With PET-MAD-S 1.6 (machine-learned potential), we obtain for Cd2MgN4W in I-42m a formation enthalpy of -0.41 eV atom⁻¹.
With r2SCAN, we obtain for Ag4HfZr in P4/mmm an Im ε_inter at ħω = 0.5 eV of 22, an Im ε_inter at ħω = 0.75 eV of 32, an Im ε_inter at ħω = 1 eV of 34, an Im ε_inter at ħω = 1.25 eV of 24, an Im ε_inter at ħω = 1.5 eV of 24 and an Im ε_inter at ħω = 2 eV of 23.
With r²SCAN shifted to the HSE06 gap, we obtain for F6InScTl2 in R-3 a direct absorption onset at α = 1 μm⁻¹ of 4.08 eV, a calculated absorption onset relative to the band gap of 0.65 eV, a direct absorption onset at α = 10 μm⁻¹ of 4.11 eV, an absorption coefficient at 589 nm from direct transitions of 0.00 per μm and a photovoltaic efficiency limit of a 0.5 μm film from direct optical transitions of 0.0 %.
Calculations on HfSiTe4 in Cmc21 with rev-vdW-DF2 yield a magnetic moment per atom of 0.00 μB per atom.
Calculations on InPtU in P-62m with r2SCAN yield a Vzz(In) of 5.48 ×10²¹ V/m², a η of the EFG at In of 0.74, a modulus of the indium nuclear quadrupole coupling e²Qq/h of 102 MHz and a highest In NQR frequency of 16.3 MHz.
Calculations on Gd2VZnAs2O2 in P-4m2 with r2SCAN yield a magnetic moment per atom of 0.37 μB per atom.
With r²SCAN+rVV10 shifted to the HSE06 gap, we obtain for C12H14N2O10U in P-1 a direct absorption onset at α = 1 μm⁻¹ of 3.80 eV, a calculated absorption onset relative to the band gap of 0.02 eV, a direct absorption onset at α = 10 μm⁻¹ of 4.44 eV, an absorption coefficient at 589 nm from direct transitions of 0.00 per μm and a photovoltaic efficiency limit of a 0.5 μm film from direct optical transitions of 0.2 %.
Calculations on NiO9P3 in Pbcm with r²SCAN+U yield an a-axis hole mass mh,a of 3.1 m_0, a hole effective mass along the c axis of 3.2 m_0 and a b-axis hole mass mh,b of 41 m_0.
With LDA, we obtain for Sn9Si7 in P3m1 a mean density of states in a window of roughly ±0.4 eV centred on EF of 0.177 states/eV per atom.
With r2SCAN, we obtain for the (121) surface of ScAlO3 perovskite in Pnma (ending in O over 2 O, O and O) a vertical relaxation of surface oxygen (negative towards the centre of the slab) of -0.03 Å.
With WC, we obtain for Bi3SbSi2Zn2 in C2 (remark: doubtful: it includes the strain energy of another functional's geometry) a formation enthalpy of 0.19 eV atom⁻¹.
With HSE06 + spin-orbit coupling, we obtain for holes in B4F2O6Sr in P-1 (remark: The holes are so heavy that they may hop rather than move in bands, which the calculation assumes) a thermoelectric power (TEP) at 900 K with doping of 1e+18 per cubic centimetre of 854 μV K⁻¹, a thermoelectric power (TEP) at 900 K with doping of 1e+19 per cubic centimetre of 656 μV K⁻¹, a thermoelectric power (TEP) at 900 K with doping of 1e+20 per cubic centimetre of 457 μV K⁻¹ and a thermoelectric power (TEP) at 900 K with doping of 1e+21 per cubic centimetre of 256 μV K⁻¹.
Calculations on the MoP(10-10) [P-6m2]/SrSnO3(001) [Pnma] interface with r²SCAN+rVV10 yield a minimum atom–atom distance between film and substrate of 1.59 Å and an interface dipole potential step ΔV of 1.21 eV.
Calculations on iron(III) antimonate (FeSbO4) in I-4m2 with r²SCAN+U yield a maximum spin moment within an atomic sphere of 3.97 Bohr magnetons.
With r²SCAN + spin-orbit coupling, we obtain for MnMoF6 in R-3 an orbital moment of Mo for c-axis magnetisation of -0.061 Bohr magnetons and a Mo orbital moment for magnetization along the a axis of -0.129 Bohr magnetons.
As measured, VO(PO4) (phase not stated) has a formation enthalpy of -1658.5 kJ/mol (298 K). With r2SCAN, we obtain for vanadium oxyphosphate (VO(PO4)) in Cc a formation enthalpy of -2.35 eV atom⁻¹.